Computed values

DFT-r2SCAN gives YGa2 (space group P42/mmc) a magnetic moment of 0.00 μB per formula unit.

DFT-r2SCAN gives TiAg intermetallic (space group Pmma, no. 51) (remark: another spin order may be lower) a magnetic moment of 1.35 μB per formula unit.

DFT-r2SCAN predicts that rubidium molybdenum oxide (RbMo₃O₈) (space group P3̄m1, no. 164) has a magnetic moment of 0.00 μB per formula unit.

DFT-r2SCAN predicts that LaYRu4B4 (space group F222) has a magnetic moment of 0.00 μB per formula unit.

r2SCAN+U gives thallium cerium chromium oxide (TlCeCr₂O₈) (space group C2/m, no. 12) a magnetic moment of 1.00 μB per formula unit.

DFT-r2SCAN gives cesium sodium antimonide (Cs₂NaSb₃) (space group C2, no. 5) a magnetic moment of 0.00 μB per formula unit.

DFT-r2SCAN gives indium vanadium oxide (In₂VO₅) (space group Pnma, no. 62) (remark: the magnetic order is undecided) a magnetic moment of 1.00 μB per formula unit.

r2SCAN+rVV10 gives Cs2Ag2HfS4 (space group P42/mcm) a magnetic moment of 0.00 μB per formula unit.

DFT-r2SCAN predicts that V14N15 (space group P-6m2) has a magnetic moment of 0.00 μB per formula unit.

DFT-r2SCAN predicts that magnesium nitride (Mg₃N₂) (space group Ia3̄, no. 206) has a magnetic moment of 0.00 μB per formula unit.

r2SCAN+rVV10 predicts that thallium ytterbium sulfide (Tl₃YbS₃) (space group P2₁/m, no. 11) has a magnetic moment of 0.00 μB per formula unit.

DFT-r2SCAN predicts that CsCdScS3 (space group R3m) has a magnetic moment of 0.00 μB per formula unit.

rev-vdW-DF2 gives NiGa2S4 (space group C2/m) a magnetic moment of 0.00 μB per formula unit.

DFT-PBE predicts that hafnium aluminum nitride (Hf₃AlN) (space group Pm3̄m, no. 221) has a magnetic moment of 0.00 μB per formula unit.

DFT-r2SCAN gives TaZrCrRu intermetallic (space group P4mm, no. 99) (remark: another spin order may be lower) a magnetic moment of 0.78 μB per formula unit.

r2SCAN-L predicts that samarium rhodium oxide (SmRhO₃) (space group Pnma, no. 62) (remark: other calculations of this phase find no net moment) has a magnetic moment of 5.0 μB per formula unit.

DFT-r2SCAN gives pyrite-type SiO₂ (space group Pa3̄, no. 205) a magnetic moment of 0.00 μB per formula unit.

PBE+U predicts that KMnTiF7 (space group Cmcm) (remark: another spin order may be lower) has a magnetic moment of 5.0 μB per formula unit.

PBE+D3(BJ) gives TiMoS2Te2 (space group P-6m2) a magnetic moment of 0.24 μB per formula unit.

DFT-r2SCAN predicts that Fe₃In intermetallic (space group P6₃/mmc, no. 194) (remark: another spin order may be lower) has a magnetic moment of 7.83 μB per formula unit.

DFT-HSE06 predicts that magnesium zinc vanadium oxide (MgZn₃V₂O₈) (space group R3̄m, no. 166) (remark: another spin order may be lower) has a magnetic moment of 2.00 μB per formula unit.

DFT-r2SCAN predicts that gadolinium nickel arsenide (GdNi₄As₂) (space group P4₂/mnm, no. 136) (remark: other calculations of this phase find no net moment) has a magnetic moment of 7.47 μB per formula unit.

r2SCAN+rVV10 gives SrGe₂Br₄ (space group P3̄m1, no. 164) a magnetic moment of 0.00 μB per formula unit.

DFT-r2SCAN predicts that Rb3Ag2MgF9 (space group P-3m1) has a magnetic moment of 0.00 μB per formula unit.

DFT-r2SCAN predicts that MnCo₄Ga intermetallic (space group Cmmm, no. 65) has a magnetic moment of 10.36 μB per formula unit.

DFT-r2SCAN predicts that Hg₂CuBS₄ (space group I4̄, no. 82) has a magnetic moment of 0.00 μB per formula unit.

DFT-r2SCAN predicts that Ru₅Pb₃ intermetallic (space group Cmmm, no. 65) (remark: another spin order may be lower) has a magnetic moment of 3.75 μB per formula unit.

DFT-r2SCAN predicts that LuW3C (space group P4/mmm) has a magnetic moment of 0.00 μB per formula unit.

r2SCAN+rVV10 predicts that TiOSe (space group P4/nmm, no. 129) has a magnetic moment of 0.00 μB per formula unit.

DFT-r2SCAN predicts that DyCuP2 (space group I-4m2) (remark: another spin order may be lower) has a magnetic moment of 4.72 μB per formula unit.

WC predicts that Heusler FeCo₂Ge has a magnetic moment of 5.38 μB per formula unit.

DFT-HSE06 gives kesterite InZn₂CuS₄ a magnetic moment of 0.00 μB per formula unit.